SrTiO$_3$ (strontium titanium trioxide) in R3c
functional: HSE06
unit cell volume (hexagonal axes, Z = 6): 356.1 Å³

2H-silver aluminium oxide
functional: r2SCAN
volume of the conventional unit cell: 87.98 Å³
number of atoms in the cell: 8

wurtz-stannite GaCd$_2$AgS$_4$
functional: SG4
volume of the conventional unit cell: 365.7 Å³
number of atoms in the cell: 16

γ-H4NBr in P4/nmm
functional: HSE06+D3
volume of the unit cell: 134.4 Å³
number of formula units Z: 2
volume per atom: 11.20 Å³

SnSi5 in I-4m2
functional: LDA
volume of the unit cell (Z = 2): 257.9 Å³
volume per atom: 21.49 Å³

Pt$_8$MoTa in Cmmm
functional: r2SCAN
conventional cell volume (Z = 2): 308.9 Å³

ZnMgO$_2$ in P3m1
functional: PBE
conventional cell volume: 49.03 Å³
number of formula units Z: 1

W4S2Se5Te in P3m1
functional: r2SCAN+rVV10
unit-cell volume (12 atoms): 246.4 Å³
volume per atom: 20.54 Å³

NbTaLiNaS$_6$ in R3
functional: PET-OMat-S (machine-learned potential)
volume of the unit cell (hexagonal axes): 651.0 Å³
number of formula units Z: 3

Os$_2$Sc in P6$_3$/mmc
functional: PET-OMATPES (a learned potential that was trained on r2SCAN), at its own relaxed structure and not DFT's
cell volume: 199.6 Å³
number of formula units Z: 4

MgAs$_2$ in P2$_1$/c
functional: r2SCAN+rVV10
unit cell volume (24 atoms): 635.0 Å³

InYF$_6$ in P2$_1$/m
functional: r2SCAN+rVV10
unit cell volume (16 atoms): 185.1 Å³

fluorite ceric oxide
functional: r2SCAN
unit-cell volume: 160.5 Å³
number of atoms in the cell: 12

Cu$_7$Co in P$\bar{6}$m2
functional: SevenNet-0 (machine-learned potential)
conventional cell volume (Z = 1): 102.5 Å³
volume per atom: 12.81 Å³

W$_2$TaN$_3$ in P31m
functional: HSE06
cell volume: 144.3 Å³
number of formula units Z: 2
volume per atom: 12.02 Å³

RhSb3Se4S4 in C2/m
functional: rev-vdW-DF2
volume of the unit cell (24 atoms): 565.9 Å³

Pb4SCl6 in Imm2
functional: r2SCAN+rVV10
unit cell volume: 583.4 Å³
number of formula units Z: 2

PtIr$_3$ in Pmmn
functional: PBEsol
unit cell volume: 114.2 Å³
number of atoms in the cell: 8

Ga$_3$PtCo$_2$ in P4/mmm
functional: PBEsol
cell volume V: 75.11 Å³
number of atoms in the cell: 6

Cd$_7$S$_4$TeSe$_2$ in Cm
functional: HSE06
cell volume V (28 atoms): 775.9 Å³
volume per atom: 27.71 Å³

Pb$_2$SnSeTe$_2$ in P$\bar{3}$m1
functional: PBEsol
unit-cell volume: 184.5 Å³
number of atoms in the cell: 6

Ir$_4$Zr$_3$Sc in Pmmm
functional: r2SCAN
cell volume: 139.8 Å³
number of formula units Z: 1

Zr$_3$LaN$_5$ in C2/m
functional: r2SCAN
cell volume (36 atoms): 489.6 Å³

Pd$_4$NiCo in Amm2
functional: PBEsol
cell volume V: 160.8 Å³
number of atoms in the cell: 12
volume per atom: 13.40 Å³

PdNi$_4$Co$_4$ in I4/mmm
functional: r2SCAN
cell volume V: 200.7 Å³
number of formula units Z: 2

pyrite-type rhodium(IV) oxide
functional: MACE-MPA-0 (machine-learned potential)
unit-cell volume: 120.2 Å³
number of formula units Z: 4
volume per atom: 10.02 Å³

GaTa$_2$Zr$_2$B$_6$ in P3m1
functional: r2SCAN
volume of the unit cell (Z = 1): 123.9 Å³

RuNb$_7$ in Im$\bar{3}$m
functional: rMS-RPBEl
cell volume V: 274.8 Å³
number of formula units Z: 2

CuNiSi$_2$ in P$\bar{3}$m1
functional: r2SCAN
unit cell volume (8 atoms): 97.92 Å³

PtScB$_2$ in Pnma
functional: r2SCAN
unit-cell volume: 189.6 Å³
number of formula units Z: 4
volume per atom: 11.85 Å³

HgPt$_2$Te$_3$ in P$\bar{3}$m1
functional: PBEsol
volume of the unit cell: 290.2 Å³
number of formula units Z: 2
volume per atom: 24.19 Å³

BeZnS$_2$ in R3m
functional: r2SCAN
volume of the conventional unit cell (hexagonal axes, 12 atoms): 203.8 Å³